DFT results

monoclinic CdZnInSbTe2 (space group Cc, no. 9) by r²SCAN+rVV10 => volume of the conventional unit cell (Z = 4) 778.1 Å³
RbRaF6 (space group Pm-3) by r²SCAN+SOC => conventional cell volume (Z = 1) 139.6 Å³
monoclinic Al4SnO8 (space group C2/m, no. 12) by HSE06 => unit cell volume 273.8 Å³, number of formula units Z 2, volume per atom 10.53 Å³
rhombohedral Mn5AgGe4 (space group R-3, no. 148) by r²SCAN => unit cell volume (hexagonal axes, Z = 24) 3655 Å³
La2Pd3ZnAl4 (space group P-4m2) by r²SCAN => unit-cell volume (10 atoms) 198.5 Å³
rhombohedral LiNbF6 (space group R-3, no. 148) by r²SCAN+D4 => conventional cell volume (hexagonal axes) 308.6 Å³, number of formula units Z 3
orthorhombic Ti3CoRu2Si3 (space group Amm2, no. 38) by GGA-PBEsol => unit cell volume 243.2 Å³, number of atoms in the cell 18, volume per atom 13.51 Å³
monoclinic GeCSi6 (space group Pm, no. 6) by GGA-PBE => conventional cell volume 144.0 Å³, number of formula units Z 1, volume per atom 18.00 Å³
orthorhombic LaYMo2N6 (space group Pbca, no. 61) by r²SCAN => cell volume (80 atoms) 1238 Å³
kyawthuite (BiSbO4) (space group C2/c) by r²SCAN+rVV10 => cell volume (Z = 4) 309.1 Å³
monoclinic Cu3CdSbS5 (space group P2_1, no. 4) by r²SCAN+rVV10 => unit cell volume (40 atoms) 808.0 Å³, volume per atom 20.20 Å³
orthorhombic NaB6C (space group Amm2, no. 38) by PET-MAD-S 1.6 (machine-learned potential) => unit cell volume 255.4 Å³, number of atoms in the cell 32
tetragonal Ti2Ag (space group I4/mmm, no. 139) by r²SCAN => volume of the conventional unit cell 102.5 Å³, number of atoms in the cell 6, volume per atom 17.08 Å³
orthorhombic CaMgTi4O8 (space group Amm2, no. 38) by r²SCAN => unit cell volume (28 atoms) 286.3 Å³
monoclinic TiS2 (space group C2/m, no. 12) by LDA => unit cell volume (24 atoms) 494.4 Å³
hexagonal Ti2MoCu6 (space group P6/mmm, no. 191) by PET-MAD-S 1.6 (machine-learned potential) => cell volume V 116.6 Å³, number of atoms in the cell 9
orthorhombic Sn3Si3N8 (space group Imm2, no. 44) by r²SCAN => volume of the unit cell (28 atoms) 299.5 Å³
CrAsTe (space group Pca21) by r²SCAN => unit cell volume (Z = 4) 262.0 Å³
Th3P4-type La3Se4 by revTPSS => cell volume V (28 atoms) 738.1 Å³
trigonal Ti2CH2 (space group P-3m1, no. 164) by r²SCAN => unit cell volume 41.50 Å³, number of atoms in the cell 5, volume per atom 8.300 Å³
tetragonal Co2Ni4In2BC (space group I4/mmm, no. 139) by GGA-PBEsol => unit cell volume 225.0 Å³, number of atoms in the cell 20
AlSb by LDA => unit cell volume (Z = 4) 227.0 Å³
orthorhombic SbPSe (space group Immm, no. 71) by SevenNet-0 (machine-learned potential) => cell volume V (Z = 4) 274.1 Å³
monoclinic HfNb2C2 (space group C2/m, no. 12) by HSE06 => cell volume (10 atoms) 137.5 Å³, volume per atom 13.75 Å³